DFT results

Q: What does r2SCAN+D3(BJ) give for Te at the P position (site 2 of 2) in Hg1 P2 [Cm] (site fraction 1/24)?
A: The energy of substitution is 1.3 eV.

Q: What does RPA+ on r2SCAN's orbitals give for Sn diffusing interstitially in corundum Al2O3 (net charge 0) (remark: In r2SCAN a form with the displaced host atom further from the guest, or the host further rearranged, lies up to 0.4 eV below the lowest compact form; this method missed its lab check)?
A: The 3D migration barrier is 2.12 eV.

Task: estimate the r2SCAN meta-GGA result for Pt5 Ti3 [Fmmm].
Answer: N_3d(EF) of Ti in states/(eV·Ti atom) 0.65 and N_5d(EF) of Pt in states/(eV·Pt atom) 0.25

Task: estimate the DFT (PBEsol) result for Ca2SnSiO6 [C2/m].
Answer: bulk modulus K 166 GPa

Q: What does r2SCAN+U+rVV10 shifted to the HSE06 gap give for Fe2(C2O4)(HPO4)2·2H2O [P-1]?
A: The n(589 nm) at 52° from the b axis is 1.63, the real part of the refractive index at 589 nm with the electric field 38° off the a axis is 1.71 and the 589 nm refractive index for polarization 48° off the c-axis is 1.81.

Task: estimate the r2SCAN + spin-orbit coupling result for free holes in h-GaTe (remark: The undoped crystal's own electrons and holes change the coefficient by 10 μV/K or more up to 10¹⁸ per cm³ at 600 K and up to 10¹⁹ at 900 K, and the second set's often at heavier doping and lower temperature too. Those values hang on the gap, and on giving electrons and holes the same relaxation time. r2SCAN usually makes a gap too narrow. HSE06 gives these bands a gap of 0.78 eV).
Answer: S at carrier concentration 1e+19 cm⁻³ and T = 900 K 250 μV/K and S at carrier concentration 1e+20 cm⁻³ and T = 900 K 136 μV/K

Q: What does r2SCAN meta-GGA give for ScPtCuAl [F-43m]?
A: The second-order elastic constant C44 is 53.10 GPa, the ν (Hill average) is 0.374, the longitudinal sound speed in the polycrystalline material is 4.716 km s⁻¹, the transverse acoustic velocity vT in polycrystalline form is 2.116 km s⁻¹ and the Debye temperature derived from elastic moduli is 285.8 K.

Q: What does r2SCAN meta-GGA give for ScNaS2 [R-3m] (on the lattice of ScCuS2)?
A: The min. optical phonon freq. at Γ (imag. as negative) is -182.9 cm-1, the ε∞ (isotropic average) is 5.108, the zero-frequency electronic refractive index (directional average) is 2.260 and the Δn (ne − no) is -0.504.

Q: What does r2SCAN meta-GGA give for Al3 Co2 Ru1 [P4/mmm]?
A: The N(EF) is 0.29 per eV per atom.

Task: estimate the r2SCAN+rVV10 result for LaPtSb [P3m1].
Answer: average interband ε₂ between 800 and 2500 nm 13

Task: estimate the r2SCAN meta-GGA result for Mg2 Ru1 Y3 [Cmmm].
Answer: N(EF) 0.50 per eV per atom

Task: estimate the r2SCAN meta-GGA result for C1 N2 O4 Pr2 Si1 [P-1] (T = 300 K).
Answer: lattice thermal conductivity κL in the a direction 2.7 W/m·K, lattice thermal conductivity κl in the b direction 2.7 W/m·K and c-axis phonon thermal conductivity kph 2.2 W/m·K